hexagonal TbNb$_6$Sn$_6$ (P6/mmm) was studied in r²SCAN, where its CIELAB lightness L* equals 75, its a* coordinate in CIELAB color space equals 2, its CIELAB yellow-blue coordinate b* equals 3 and its CIELAB chroma C* equals 4. Within r²SCAN, orthorhombic Y$_2$Ag$_3$Sn (Fmmm) is found to have a CIELAB lightness L* of 75, an a* coordinate in CIELAB color space of 0.00, a CIELAB yellow-blue coordinate b* of 10 and a CIELAB chroma C* of 10. Within r²SCAN+rVV10, tetragonal Sn$_4$AsTe$_3$ (P4/mmm) is found to have a CIELAB lightness L* of 89, an a* coordinate in CIELAB color space of 3, a CIELAB yellow-blue coordinate b* of 2 and a CIELAB chroma C* of 3. Sc3ZrN3 (I-43m) was studied in r²SCAN, where its CIELAB lightness L* equals 65, its a* coordinate in CIELAB color space equals 7, its CIELAB yellow-blue coordinate b* equals 9 and its CIELAB chroma C* equals 11. monoclinic Y₄AuTe₂S (P2/m) was studied in r²SCAN+rVV10, where its CIELAB lightness L* equals 61, its a* coordinate in CIELAB color space equals 1, its CIELAB yellow-blue coordinate b* equals 2 and its CIELAB chroma C* equals 2. orthorhombic Hf$_3$Zr$_3$In$_2$ (Pmmm) was studied in r²SCAN, where its CIELAB lightness L* equals 80, its a* coordinate in CIELAB color space equals 4, its CIELAB yellow-blue coordinate b* equals 3 and its CIELAB chroma C* equals 5. Ca5Pt2Au2 (Cmce) was studied in r²SCAN, where its CIELAB lightness L* equals 78, its a* coordinate in CIELAB color space equals -5, its CIELAB yellow-blue coordinate b* equals 15 and its CIELAB chroma C* equals 16. rhombohedral Ce$_2$Ir$_3$Be (R$\bar{3}$m) was studied in r²SCAN, where its CIELAB lightness L* equals 81, its a* coordinate in CIELAB color space equals 1, its CIELAB yellow-blue coordinate b* equals 1 and its CIELAB chroma C* equals 2. tetragonal PdGaSb (P4$_2$/mmc) was studied in r²SCAN, where its CIELAB lightness L* equals 82, its a* coordinate in CIELAB color space equals 5, its CIELAB yellow-blue coordinate b* equals -2 and its CIELAB chroma C* equals 5. Within r²SCAN+rVV10, orthorhombic K$_2$NaSnAs$_2$ (Ibam) is found to have a CIELAB lightness L* of 61, an a* coordinate in CIELAB color space of 11, a CIELAB yellow-blue coordinate b* of 1 and a CIELAB chroma C* of 11. Within r²SCAN, cubic Y$_8$CuSe$_7$ (Fm$\bar{3}$m) is found to have a CIELAB lightness L* of 62, an a* coordinate in CIELAB color space of 15, a CIELAB yellow-blue coordinate b* of 17 and a CIELAB chroma C* of 22. orthorhombic La$_3$Ni$_2$Pd$_2$Si$_4$ (Immm) was studied in r²SCAN, where its CIELAB lightness L* equals 71, its a* coordinate in CIELAB color space equals 2, its CIELAB yellow-blue coordinate b* equals 2 and its CIELAB chroma C* equals 3. Within r²SCAN, orthorhombic La$_2$Zn$_3$Si$_6$ (Cmcm) is found to have a CIELAB lightness L* of 78, an a* coordinate in CIELAB color space of 1, a CIELAB yellow-blue coordinate b* of -4 and a CIELAB chroma C* of 4. Within r²SCAN, Sr2RhIrIn4 (Amm2) is found to have a CIELAB lightness L* of 76, an a* coordinate in CIELAB color space of 2, a CIELAB yellow-blue coordinate b* of 5 and a CIELAB chroma C* of 5. tetragonal Co$_2$TiIn (P4/mmm) was studied in r²SCAN, where its CIELAB lightness L* equals 77, its a* coordinate in CIELAB color space equals 5, its CIELAB yellow-blue coordinate b* equals -1 and its CIELAB chroma C* equals 5. rhombohedral Ti$_2$Mn$_3$Fe (R$\bar{3}$m) was studied in r²SCAN, where its CIELAB lightness L* equals 83, its a* coordinate in CIELAB color space equals -2, its CIELAB yellow-blue coordinate b* equals 6 and its CIELAB chroma C* equals 7.